Computed values

We ran r2SCAN on BaAgZn2Ga (Imm2) and found that its frequency of the lowest Γ-point optical mode (negative values denote imaginary frequencies) is 40.74 cm^-1.
We ran r2SCAN+U on CaFeO2Cl (C2/m) and found that its B/G is 2.50, its longitudinal sound velocity is 5.79 km s⁻¹, its shear wave velocity is 2.96 km s⁻¹, its mean sound speed is 3.31 km s⁻¹, its Debye temperature (Θ_D) is 389 K and its κ_ph,min is 1.0 W/(m K).
When Ba2UMoO6 (Fm-3m) is calculated with r2SCAN+U, the occupation n_5p per Ba atom is 5.9, the occupied Ba 5p band centre relative to the VBM is -12.82 eV, the occupation n_6d per U atom is 1.7, the occupied U 6d band centre relative to the VBM is -4.62 eV, the occupation n_5f per U atom is 2.6 and the occupied U 5f band centre relative to the VBM is -2.27 eV.
When BaRuO4 (P2_1/c) is calculated with r2SCAN, the maximum spin magnetic moment on a single atom is 0.918 μB.
When PdAgAu2 (P4/mmm) is calculated with r2SCAN, the occupation n_4d per Pd atom is 9.5, the occupied Pd 4d band centre relative to E_F is -2.04 eV, the occupation n_4d per Ag atom is 9.9, the occupied Ag 4d band centre relative to E_F is -4.37 eV, the occupation n_5d per Au atom is 9.8 and the occupied Au 5d band centre relative to E_F is -4.12 eV.
When Mo(V) in alpha-zinc pyrovanadate is calculated with r2SCAN with HSE06 band edges (remark: further charges may be stable), the unpaired electron count at charge +1 is 0.00 and the unpaired electron count at charge 0 is 1.
When LaRu2Sn2B (P4/mmm) is calculated with r2SCAN, the shear modulus μ is 83.7 GPa, the Young's modulus E is 209 GPa, the transverse contraction ratio is 0.25, the ρ is 8.69 g/cm^3, the bulk modulus B is 136 GPa and the A_U is 0.20.
When Ag3Au8Al2 (P2/m) is calculated with r2SCAN, the unscreened plasma energy of the conduction electrons is 6.55 eV, the lowest bare plasma energy over all polarisations is 5.74 eV, the −ε′/ε″ (633 nm) is 1.7, the solar absorptance of an opaque sample is 19 %, the luminous transmittance T_lum for a 10 nm thin film is 35 % and the width of the energy range where the principal components of Re ε differ in sign is 0.00 eV.
We ran r2SCAN+rVV10 on Ce4SnSe3 (I4/mmm) and found that its Ce-5d N(E_F) per eV per Ce atom is 0.56, its Ce-4f N(E_F) per eV per Ce atom is 0.47, its Sn-5s N(E_F) per eV per Sn atom is 0.003, its Sn-5p N(E_F) per eV per Sn atom is 0.16 and its Se-4p N(E_F) per eV per Se atom is 0.034.
We ran r2SCAN+rVV10 on C2H3N3O5SZn2 (Pnma) and found that its bulk modulus B is 54.1 GPa.
We ran HSE06 + spin-orbit coupling on electrons as charge carriers in BiIrSe (P2_13) and found that its 300 K Seebeck coefficient when doped to 1e+18 carriers per cubic centimeter is -504 μV/K, its 300 K Seebeck coefficient when doped to 1e+19 carriers per cubic centimeter is -309 μV/K, its 300 K Seebeck coefficient when doped to 1e+20 carriers per cubic centimeter is -142 μV/K and its 300 K Seebeck coefficient when doped to 1e+21 carriers per cubic centimeter is -68 μV/K.
When the Ge 3d level in ordered GeTe0.25Se0.75 (R3m) (reference: germanium, in space group 227) is calculated with r2SCAN, the binding energy relative to the valence band maximum is 30.06 eV, the shift in binding energy is 0.70 eV, the core-level binding energy shift due to initial-state effects is 0.63 eV and the BE shift due to core-hole screening is 0.07 eV.